First-principles data

| Crystal | Space group | Functional | Total magnetic moment [μB per formula unit] |
|---|---|---|---|
| Na2VTeO6 | R3 | DFT-r2SCAN | 0.00 |